DFT results

compound	symmetry	case	method	remark	result
monoclinic SbP3O9	Cc, #9	-	DFT-r2SCAN	-	powder d 0.83 pm/V; largest d with pump and harmonic polarised alike 1.96 pm/V; Miller ratio 0.165 pm/V
monoclinic Sn3PbS6	P2_1/m, #11	-	r²SCAN+rVV10	-	electrons per atom (filled shells, Pb 6s) 1.9; band centre from the valence band top (filled shells, Pb 6s) -7.04 eV; electrons per atom (filled shells, Pb 6p) 1.6; electrons per atom (filled shells, Sn 5s) 1.4; band centre from the valence band top (filled shells, Sn 5s) -7.22 eV; electrons per atom (filled shells, Sn 5p) 1.9
La2Pd3Ge	R-3m	-	DFT-r2SCAN	-	net moment 0.0 μB per atom
orthorhombic Mn3CAs	Cmcm, #63	-	DFT-r2SCAN	-	largest spin moment within a sphere 2.90 μB; best other order less best altermagnet -100 meV per magnetic atom
monoclinic BiMg3Sb	P2_1/m, #11	-	r²SCAN+rVV10	-	field gradient Vzz (Bi) 22.3 ×10²¹ V/m²; field gradient's asymmetry (Bi) 0.54; quadrupole coupling size (Bi) 228 MHz; highest NQR line (Bi) 37.0 MHz; field gradient Vzz (Sb) 4.06 ×10²¹ V/m²; field gradient's asymmetry (Sb) 0.73
MgMoN2	P63/mmc	-	r²SCAN+rVV10	-	energy of formation -1.1 eV per atom
monoclinic antimony(III) sulfide (Sb2S3)	C2/m, #12	(20-1) face, top layer SbS, then SbS and S, from the bulk band edges	DFT-HSE06	-	surface electron affinity 3.5 eV
tetragonal SmAs2O4Br	P4/mmm, #123	-	DFT-PBEsol	-	lowest optical phonon at the zone centre (negative if imaginary) -187.9 cm⁻¹
rhombohedral Ga3Co4Mn	R-3m, #166	(0001) plane strained biaxially by -2.4%	DFT-r2SCAN	without LO-TO splitting	top optical phonon 305 cm⁻¹
tetragonal BaCu4TiO17P4	P42_12, #90	for T = 600 K	DFT-r2SCAN	-	frequency below which heat is carried in 100 nm grains (50%) 56 cm-1; frequency below which heat is carried in 100 nm grains (90%) 312 cm-1
hexagonal Ni2SeS	P-6m2, #187	-	r²SCAN+rVV10	-	volume 15 Å³ per atom
Ca5VO6	C2/m	-	r²SCAN+U	-	bulk modulus 125 GPa
orthorhombic AgNa2Sb	Cmcm, #63	-	r²SCAN and r²SCAN+rVV10	-	static permittivity 16
tetragonal OsRb2F6	I4/mmm, #139	-	DFT-r2SCAN	-	sizes of spin moments (with spin-orbit coupling, Os) 0.89 μB
orthorhombic AmNa5O4	Immm, #71	-	DFT-r2SCAN	-	site moments (Am) 5.43 μB
Mg2YPd2	I4/mmm	on the lattice of Mg2YNi2	PET-OMat-S (machine-learned potential)	-	lowest optical phonon at the zone centre (negative if imaginary) 99.79 cm⁻¹
orthorhombic Pt2Sr3Si2	Immm, #71	-	DFT-r2SCAN	-	states at Fermi level with spin-orbit coupling 0.64 per eV per atom
rhombohedral YKO2(10-14) slab	R-3m, #166	top layer O, then KY	DFT-r2SCAN	-	surface energy 0.7 J/m²
YPtCuGe2	I-4m2	-	DFT-r2SCAN	-	field gradient Vzz (Ge) 4.09 ×10²¹ V/m²; quadrupole coupling size (Ge) 19.4 MHz; highest NQR line (Ge) 3.21 MHz
melt-quenched amorphous Si37.2O39.6N23.2	-	-	r²SCAN+rVV10	a learned potential made the glass	harmonic heat capacity (100 K) 0.212 J/(g K); harmonic heat capacity (150 K) 0.364 J/(g K); harmonic heat capacity (200 K) 0.498 J/(g K); harmonic heat capacity (250 K) 0.615 J/(g K); harmonic heat capacity (300 K) 0.713 J/(g K); harmonic heat capacity (400 K) 0.864 J/(g K)
orthorhombic ReAg3Br8	C222, #21	-	DFT-HSE06	-	theoretical band gap 0.0 eV
monoclinic CH5NaO6P2	P2_1/c, #14	-	r²SCAN+rVV10	-	nearest neighbours (H–O) 1.02 Å; nearest neighbours (H–C) 1.09 Å; nearest neighbours (P–O) 1.50 Å; nearest neighbours (Na–O) 2.29 Å
monoclinic SnCu2Se2S	Cc, #9	temperature: 300	Boltzmann equation in r²SCAN	without scattering by electrons	mean lattice thermal conductivity at 300 K by the Boltzmann equation in r2SCAN 3.74 W/(m K); lattice thermal conductivity in its worst direction at 300 K by the Boltzmann equation in r2SCAN 3.46 W/(m K); ratio of the best direction's lattice thermal conductivity to the worst's at 300 K by the Boltzmann equation in r2SCAN 1.15
Ba3Al(BO3)3	R-3	K on Ba's site	r²SCAN with HSE06 band edges	further charges may be stable	unpaired electrons (charge 0) 1; unpaired electrons (charge -1) 0.00
orthorhombic cobalt arsenide sulfide (CoAsS)	Pmn2_1, #31	oxygen at the sulfur position, at the defect's most favorable μ limit	r²SCAN with HSE06 band edges	-	formation energy with Fermi level at valence band top (charge 0) 1.11 eV
orthorhombic AlTi6C4	Cmcm, #63	-	DFT-r2SCAN	-	energy of formation -0.8 eV per atom
tetragonal GaBP2	P-4m2, #115	under 2 GPa	DFT-r2SCAN	-	theoretical band gap 0.6 eV
rhombohedral PbSnNi2O6	R3, #146	-	DFT-r2SCAN	doubtful: two programs disagree under PBEsol	energy of mixing from NiSnO3 and NiPbO3 in the R-3 structure 20.10 meV/atom
monoclinic gallium sesquitelluride (Ga2Te3)	Cc, #9	-	DD-RSH-CAM with spin-orbit coupling	-	theoretical excess of the least direct gap over the band gap by DD-RSH-CAM 0.18 eV
monoclinic Dy2O3	C2/m	S on O's site, site 2a at 0 0 0, in the growth that favours it most	r²SCAN with HSE06 band edges	further charges may be stable	formation energy with Fermi level at valence band top (charge +3) -0.83 eV; formation energy with Fermi level at valence band top (charge +2) -0.36 eV; formation energy with Fermi level at valence band top (charge +1) 0.41 eV; formation energy with Fermi level at valence band top (charge 0) 1.26 eV; formation energy with Fermi level at valence band top (charge -2) 12.02 eV
monoclinic Sc6GeSe5	C2/m, #12	-	r²SCAN with the coupling to phonons	-	Sommerfeld coefficient γ in r2SCAN, with any correction for spin-orbit coupling 20.10 mJ/(mol K²)
orthorhombic Ag5PTe2Se4	Amm2, #38	-	r²SCAN+rVV10	-	resistivity times mean free path along worst axis 319 ×10⁻¹⁶ Ω m²